{"formula": "Ca6Bi2AsP", "sg": "P21/c", "case": "C on Bi's site", "xc": "r²SCAN+rVV10 with HSE06 band edges", "0–0 transition energy for hole capture starting from charge state -1 [eV]": 0.78, "lattice reorganization energy λ (h⁺ capture, initial q = -1) [eV]": 0.38, "average vibrational quantum for hole capture by a center of charge -1 [meV]": 26, "lower-bound Huang-Rhys factor for capture of a hole by the defect with charge -1": 14.8, "classical nonradiative hole-trapping barrier (defect charge -1 before capture) [eV]": 0.10, "luminescence band maximum for radiative capture of a hole by the defect with charge -1 [eV]": 0.39}